First-principles data

Q: What does r2SCAN give for C1 Fe2 Ta4 (space group Fd-3m)?
A: The cell volume is 1596 Å³ and the number of formula units Z is 16.